First-principles data

At the DFT-HSE06 level, Li2SbF5 (#8) (carriers: electrons) shows a HSE06 conduction-band effective mass in the light-mass direction neglecting spin–orbit interaction of 1.093 m₀, a HSE06 electron effective mass along the heaviest direction without SOC of 1.98 m₀, an assured HSE06 electron DOS effective mass without spin-orbit coupling of 1.43 m₀, an n-type Fermi surface complexity factor N_v*K* (HSE06 without SOC) of 1.8, an assured N_v*K* for electrons (HSE06 w/o SOC) of 1.1 and a smallest same-k energy spacing of the first and second conduction bands near the band edge in HSE06 without spin-orbit interaction of 0.61 eV.